- BaY2S3 (P-3m1): MACE-MPA-0 (machine-learned potential) unit cell volume (6 atoms) 148.3 Å³
- GdSc2ZnN (P4/mmm): DFT (r2SCAN) unit cell volume 93.64 Å³, number of formula units Z 1
- Na3CuTa4O12 (P42/nmc): DFT (r2SCAN) unit cell volume 455.6 Å³, number of formula units Z 2, volume per atom 11.39 Å³
- tetragonal TiRh: DFT (LDA) unit cell volume (2 atoms) 28.12 Å³
- orthorhombic intermetallic Mn₃Al₄ (Immm): DFT-PBEsol unit cell volume (Z = 2) 188.3 Å³
- tetragonal TaNbO₄ (tantalum niobium oxide) (I4₁): DFT (r2SCAN) unit cell volume 561.1 Å³, number of formula units Z 8
- monoclinic Ba₃SrNi₂O₆ (barium strontium nickel oxide) (Cc): PBE+U unit cell volume 820.3 Å³, number of formula units Z 4, volume per atom 17.09 Å³
- hexagonal iron germanide (P6/mmm): vdW-DF3-opt2 unit cell volume 84.60 Å³, number of formula units Z 3, volume per atom 14.10 Å³
- monoclinic BaSO₄ (barium sulfate) (P2₁/c): DFT (r2SCAN) unit cell volume 366.2 Å³, number of formula units Z 4
- Cu3(OH)2F4 (P21/c): DFT (r2SCAN) unit cell volume (22 atoms) 222.4 Å³, volume per atom 10.11 Å³
- tetragonal KCuBi₂O₂Se₂ (P4̄m2): MACE-MPA-0 (machine-learned potential) unit cell volume (Z = 1) 164.8 Å³
- orthorhombic SiPI (Ima2): PET-MAD-S 1.6+D3(BJ) (machine-learned potential) (remark: doubtful: it relaxed to a cell whose proportions differ from the given one's by over 8%) unit cell volume (Z = 4) 364.6 Å³, volume per atom 30.38 Å³
- Si4C2SnGe (I-4): DFT (LDA) unit cell volume 245.3 Å³, number of atoms in the cell 16
- monoclinic InGaSe (indium gallium selenide) (P2₁/m): r2SCAN+rVV10 unit cell volume (48 atoms) 1213 Å³
- M'-yttrium tantalate (P2/c): rVV10 unit cell volume (Z = 2) 151.7 Å³, volume per atom 12.64 Å³
- ThAu2 (P6/mmm): DFT-PBE unit cell volume (3 atoms) 68.94 Å³
- Na2MgBeN2 (Cmc21): DFT-PBE unit cell volume (24 atoms) 345.1 Å³
- Hf2PdZn3 (P6/mmm): DFT (r2SCAN) unit cell volume 199.4 Å³, number of atoms in the cell 12
- A15 trivanadium silicide: PET-OMat-S (machine-learned potential) unit cell volume (Z = 2) 103.9 Å³, volume per atom 12.99 Å³
- orthorhombic dysprosium chromite: DFT-PBE unit cell volume (Z = 4) 221.6 Å³, volume per atom 11.08 Å³
- CdZn5Se6 (P3m1): DFT-PBEsol unit cell volume 279.2 Å³, number of formula units Z 1, volume per atom 23.26 Å³
- cubic intermetallic Ta₂WFe (Fm3̄m): DFT (r2SCAN) unit cell volume 250.2 Å³, number of formula units Z 4
- monoclinic Hf₂PtSe₄TeS (Cm): r2SCAN+D3(BJ) unit cell volume (Z = 2) 434.6 Å³
- tetragonal intermetallic LuPd₄ (I4/m): PET-OMAD-S (machine-learned potential) unit cell volume 161.8 Å³, number of formula units Z 2, volume per atom 16.18 Å³
- CuAlSn2 (Cmmm): DFT (r2SCAN) unit cell volume (160 atoms) 3813 Å³
- cubic Ta (tantalum) (Im3̄m): PET-OMat-S (machine-learned potential) unit cell volume 36.50 Å³, number of atoms in the cell 2, volume per atom 18.25 Å³
- CuAuZnGeSe4 (I-4): DFT (r2SCAN) unit cell volume (Z = 2) 370.0 Å³
- tetragonal NiPtSi₄ (nickel platinum silicide) (P4/mmm): DFT-PBEsol unit cell volume (Z = 1) 87.16 Å³, volume per atom 14.53 Å³
- orthorhombic intermetallic FePdPtAu₅ (Pmm2): PET-OMat-S (machine-learned potential) (remark: not the ground state) unit cell volume 133.3 Å³, number of formula units Z 1
- tetragonal TiN (titanium nitride) (I4/mmm): PET-OMAD-S (machine-learned potential) unit cell volume 37.12 Å³, number of atoms in the cell 4
- monoclinic CsTeO₂F (P2₁/c): r2SCAN+rVV10 unit cell volume (Z = 12) 1288 Å³
- trigonal Ba₅O₄F₂ (P3̄m1): r2SCAN+rVV10 unit cell volume 225.8 Å³, number of atoms in the cell 11